Compound & Symmetry & Method & Result \\
\hline
trigonal dititanium carbide (Ti$_{2}$C) & No. 164 & r²SCAN+SOC & unit cell volume (3 atoms) 39.84 Å³ \\
orthorhombic FeRuLa$_{2}$Si$_{4}$ & No. 38 & PBEsol & unit cell volume (16 atoms) 289.9 Å³; volume per atom 18.12 Å³ \\
monoclinic Sn$_{8}$Li$_{6}$SbBr$_{24}$ & No. 15 & HSEsol & unit cell volume (156 atoms) 4945 Å³ \\
La8Fe4Ti4GeAsP2N12 & Pmm2 & r2SCAN & unit cell volume 505.9 Å³; number of formula units Z 1; volume per atom 15.81 Å³ \\
rhombohedral YOF & R-3m & SevenNet-0 (machine-learned potential) & unit cell volume (hexagonal axes, 18 atoms) 243.5 Å³; volume per atom 13.53 Å³ \\
BaNiO2 & Cmcm, #63 & r²SCAN+U & unit cell volume 251.2 Å³; number of atoms in the cell 16; volume per atom 15.70 Å³ \\
BaYMg2 & P4/mmm & r2SCAN & unit cell volume 135.4 Å³; number of atoms in the cell 4 \\
hexagonal Al$_{2}$Be$_{4}$Ba$_{2}$O$_{9}$ & No. 190 & r2SCAN & unit cell volume 372.6 Å³; number of atoms in the cell 34 \\
monoclinic Pd$_{8}$Fe$_{2}$Sc & No. 12 & r2SCAN & unit cell volume 327.6 Å³; number of atoms in the cell 22 \\
triclinic calcium pyroniobate (Ca$_{2}$Nb$_{2}$O$_{7}$) & No. 2 & r2SCAN & unit cell volume (22 atoms) 325.4 Å³; volume per atom 14.79 Å³ \\
cubic PtFe$_{2}$Ge & No. 216 & r2SCAN & unit cell volume 214.6 Å³; number of formula units Z 4 \\
tetragonal Sn$_{3}$Ti$_{2}$O$_{10}$ & No. 136 & MACE-MPA-0 (machine-learned potential) & unit cell volume (30 atoms) 353.6 Å³ \\
zinc-blende GaAs & F-43m & SCAN & unit cell volume 181.3 Å³; number of atoms in the cell 8 \\
Al5Si & Cmmm & r²SCAN+D3(BJ) & unit cell volume 182.0 Å³; number of atoms in the cell 12 \\
Ag2CuSn & Pm & PBEsol & unit cell volume 134.4 Å³; number of formula units Z 2 \\
tetragonal Yb$_{4}$As$_{2}$O & No. 139 & r2SCAN & unit cell volume 307.0 Å³; number of formula units Z 2 \\
orthorhombic Al$_{2}$ScLaO$_{6}$ & No. 44 & PBE & unit cell volume (Z = 2) 210.6 Å³; volume per atom 10.53 Å³ \\
tetragonal ZnHf$_{2}$ & No. 139 & r2SCAN & unit cell volume (Z = 2) 117.2 Å³ \\
tetragonal ZnPdZr$_{6}$ & No. 139 & r2SCAN & unit cell volume (Z = 2) 334.4 Å³ \\
rhombohedral ZnCu$_{2}$PdY$_{4}$ & No. 166 & r2SCAN & unit cell volume (hexagonal axes) 513.6 Å³; number of formula units Z 3 \\
tetragonal Co$_{5}$MnSc$_{2}$B$_{2}$ & No. 127 & r2SCAN & unit cell volume (Z = 2) 224.4 Å³ \\
trigonal PtSnHfSe$_{6}$ & No. 156 & rev-vdW-DF2 & unit cell volume (Z = 1) 216.9 Å³ \\
Sr24Sn3CO32 & Pm-3m & r²SCANh & unit cell volume (Z = 1) 1015 Å³; volume per atom 16.91 Å³ \\
tetragonal In$_{2}$CuLiSe$_{4}$ & No. 82 & r2SCAN & unit cell volume (Z = 2) 405.4 Å³ \\